We ran PBEsol on tetragonal Ti<sub>2</sub>Fe<sub>2</sub>CoIrIn<sub>2</sub> (space group P-4m2, No. 115) and found that its volume of the conventional unit cell is 111.4 Å³ and its number of formula units Z is 1.

We ran PBEsol on tetragonal Y<sub>2</sub>ZnH<sub>2</sub> (space group I4/mmm, No. 139) and found that its volume of the conventional unit cell (10 atoms) is 156.2 Å³.

We ran Stillinger-Weber (force field) on orthorhombic Cd<sub>3</sub>Hg<sub>2</sub>Te<sub>5</sub> (space group Imm2, No. 44) and found that its volume of the conventional unit cell is 677.3 Å³ and its number of formula units Z is 2.

We ran PBEsol on rhombohedral MgCu<sub>2</sub>Se<sub>2</sub> (space group R-3m, No. 166) and found that its volume of the conventional unit cell (hexagonal axes) is 264.7 Å³, its number of formula units Z is 3 and its volume per atom is 17.64 Å³.

When tetragonal TlGaTe<sub>2</sub> (space group I4/mcm, No. 140) is calculated with r²SCAN, the volume of the conventional unit cell (Z = 4) is 508.3 Å³ and the volume per atom is 31.77 Å³.

When Sc5AsSe4 (space group Immm) is calculated with r²SCAN, the volume of the conventional unit cell (20 atoms) is 408.0 Å³.

When tetragonal Ti<sub>2</sub>N<sub>2</sub>O (space group I4/mmm, No. 139) is calculated with r²SCAN, the volume of the conventional unit cell is 141.5 Å³ and the number of formula units Z is 2.

We ran LDA on triclinic ordered MgSe<sub>0.75</sub>S<sub>1.25</sub> (space group P1, No. 1) and found that its volume of the conventional unit cell (12 atoms) is 249.2 Å³ and its volume per atom is 20.77 Å³.

We ran r2SCAN+rVV10 on YInSe3 (space group Pnma) and found that its volume of the conventional unit cell is 520.0 Å³ and its number of formula units Z is 4.

We ran PBE on hexagonal ordered Ge<sub>1.5</sub>Si<sub>1.5</sub>N<sub>4</sub> (space group P-6, No. 174) and found that its volume of the conventional unit cell is 162.4 Å³, its number of atoms in the cell is 14 and its volume per atom is 11.60 Å³.

When tetragonal Mn<sub>3</sub>CoIn<sub>4</sub> (space group P4/mmm, No. 123) is calculated with r²SCAN, the volume of the conventional unit cell is 140.9 Å³ and the number of atoms in the cell is 8.

When monoclinic K<sub>2</sub>Ti<sub>8</sub>O<sub>17</sub> (space group C2/m, No. 12) is calculated with r²SCAN, the volume of the conventional unit cell is 710.1 Å³ and the number of formula units Z is 2.

When orthorhombic RhSbO<sub>4</sub> (space group Cmmm, No. 65) is calculated with r²SCAN, the volume of the conventional unit cell is 133.6 Å³ and the number of atoms in the cell is 12.

We ran HSE06 on trigonal Ba<sub>6</sub>As<sub>4</sub>BiSb (space group P31m, No. 157) and found that its volume of the conventional unit cell (Z = 1) is 466.3 Å³.

When monoclinic Ga<sub>7</sub>AlAs<sub>2</sub>Sb<sub>6</sub> (space group Pm, No. 6) is calculated with r²SCAN, the volume of the conventional unit cell is 437.4 Å³ and the number of formula units Z is 1.

We ran r²SCAN on Ru3SnB (space group Pm-3m) and found that its volume of the conventional unit cell is 69.00 Å³, its number of atoms in the cell is 5 and its volume per atom is 13.80 Å³.

We ran rev-vdW-DF2 on hexagonal MoSSe (space group P6<sub>3</sub>mc, No. 186) and found that its volume of the conventional unit cell (Z = 2) is 117.0 Å³.

When orthorhombic In<sub>6</sub>PAs<sub>4</sub>Sb (space group Pmm2, No. 25) is calculated with GFN1-xTB (tight binding), the volume of the conventional unit cell is 345.9 Å³ and the number of formula units Z is 1.

When cubic Pt<sub>3</sub>Al (space group Pm-3m, No. 221) is calculated with MEAM (force field), the volume of the conventional unit cell is 57.94 Å³ and the number of atoms in the cell is 4.

We ran rVV10 on tetragonal CuZn<sub>2</sub>Al (space group I-4m2, No. 119) and found that its volume of the conventional unit cell is 116.2 Å³ and its number of atoms in the cell is 8.

We ran PBEsol+D3 on monoclinic NaO (space group C2/m, No. 12) and found that its volume of the conventional unit cell is 107.4 Å³, its number of atoms in the cell is 8 and its volume per atom is 13.43 Å³.

When MnNiSi (space group P63/mmc) is calculated with PBEsol, the volume of the conventional unit cell (6 atoms) is 66.69 Å³.

We ran r²SCAN on ζ-Nb<sub>2</sub>O<sub>5</sub> and found that its volume of the conventional unit cell (28 atoms) is 338.0 Å³ and its volume per atom is 12.07 Å³.

We ran r2SCAN+rVV10 on trigonal Na<sub>4</sub>AlNH<sub>4</sub> (space group P3m1, No. 156) and found that its volume of the conventional unit cell (Z = 1) is 125.3 Å³.

When Sr3In (space group Pnma) is calculated with r²SCAN, the volume of the conventional unit cell (Z = 4) is 719.7 Å³ and the volume per atom is 44.98 Å³.

We ran PBE+D3(BJ) on hexagonal NbWS<sub>4</sub> (space group P-6m2, No. 187) and found that its volume of the conventional unit cell is 108.0 Å³, its number of formula units Z is 1 and its volume per atom is 17.99 Å³.

We ran WC on trigonal Ba<sub>3</sub>HfTi<sub>2</sub>O<sub>9</sub> (space group P-3m1, No. 164) and found that its volume of the conventional unit cell (Z = 1) is 197.0 Å³.

When tetragonal MgCdSi<sub>2</sub>P<sub>4</sub> (space group I-4, No. 82) is calculated with r2SCANh, the volume of the conventional unit cell is 335.0 Å³, the number of formula units Z is 2 and the volume per atom is 20.94 Å³.

When Cu4Zn4Al (space group I4/mmm) is calculated with PET-MAD-S 1.6 (machine-learned potential), the volume of the conventional unit cell (18 atoms) is 229.9 Å³.

When tetragonal W<sub>8</sub>Hg (space group I4/mmm, No. 139) is calculated with HSE06, the volume of the conventional unit cell (18 atoms) is 293.2 Å³ and the volume per atom is 16.29 Å³.

We ran rev-vdW-DF2 on tetragonal Cs<sub>2</sub>S (space group P4<sub>2</sub>/mnm, No. 136) and found that its volume of the conventional unit cell (Z = 2) is 320.4 Å³ and its volume per atom is 53.40 Å³.

We ran RPBE on chalcopyrite CuAlSe<sub>2</sub> and found that its volume of the conventional unit cell (Z = 4) is 366.3 Å³.